Calculated properties

Formula & Symmetry & Functional & Remark & Result \\
\hline
BaGa$_2$SiSe$_6$ & P1, no. 1 & r2SCAN meta-GGA & signs depend on the cell's orientation & second-harmonic generation coefficient d31 -5.91 pm/V; second-harmonic generation coefficient d14 -4.83 pm/V; second-harmonic generation coefficient d32 4.83 pm/V; second-harmonic generation coefficient d13 -4.37 pm/V \\
MgZnSe$_2$ & Pmn2$_1$, no. 31 & r2SCAN meta-GGA & signs depend on the cell's orientation & second-harmonic generation coefficient d33 -10.3 pm/V; second-harmonic generation coefficient d31 5.81 pm/V; second-harmonic generation coefficient d32 4.29 pm/V \\
Ag$_2$CdSiTeS$_3$ & Cm, no. 8 & r2SCAN meta-GGA & signs depend on the cell's orientation & second-harmonic generation coefficient d31 24.2 pm/V; second-harmonic generation coefficient d13 14.7 pm/V; second-harmonic generation coefficient d11 9.21 pm/V; second-harmonic generation coefficient d33 9.01 pm/V; second-harmonic generation coefficient d12 3.62 pm/V; second-harmonic generation coefficient d32 3.07 pm/V \\
BaGeTeO$_6$ & P$\bar{6}$c2, no. 188 & r2SCAN meta-GGA & signs depend on the cell's orientation & second-harmonic generation coefficient d22 -1.30 pm/V \\
In$_7$GeIrO$_8$ & F$\bar{4}$3m, no. 216 & r2SCAN meta-GGA & signs depend on the cell's orientation & second-harmonic generation coefficient d14 48.1 pm/V \\
LiSr$_4$Si$_4$N$_8$F & P4nc, no. 104 & r2SCAN meta-GGA & signs depend on the cell's orientation & second-harmonic generation coefficient d31 0.30 pm/V; second-harmonic generation coefficient d33 -0.26 pm/V \\
In$_2$GeTe$_4$ & I$\bar{4}$, no. 82 & r2SCAN meta-GGA & signs depend on the cell's orientation & second-harmonic generation coefficient d31 207 pm/V; second-harmonic generation coefficient d14 12.0 pm/V \\
BeGeN$_2$ & Pna2$_1$, no. 33 & r2SCAN meta-GGA & signs depend on the cell's orientation & second-harmonic generation coefficient d33 3.14 pm/V; second-harmonic generation coefficient d31 -2.06 pm/V; second-harmonic generation coefficient d32 -1.90 pm/V \\
Ag$_2$BeSnS$_4$ & I$\bar{4}$, no. 82 & r2SCAN meta-GGA & signs depend on the cell's orientation & second-harmonic generation coefficient d31 35.1 pm/V; second-harmonic generation coefficient d14 25.2 pm/V \\
ramanite-(Rb) (RbB$_5$O$_6$(OH)$_4$·2H$_2$O) & - & r2SCAN meta-GGA & signs depend on the cell's orientation & second-harmonic generation coefficient d33 -0.12 pm/V; second-harmonic generation coefficient d31 0.02 pm/V; second-harmonic generation coefficient d32 0.00 pm/V \\
Mg$_2$TeSe & Cm, no. 8 & r2SCAN meta-GGA & signs depend on the cell's orientation & second-harmonic generation coefficient d11 6.48 pm/V; second-harmonic generation coefficient d32 -5.60 pm/V; second-harmonic generation coefficient d13 -3.77 pm/V; second-harmonic generation coefficient d33 2.99 pm/V; second-harmonic generation coefficient d12 -2.65 pm/V; second-harmonic generation coefficient d31 2.58 pm/V \\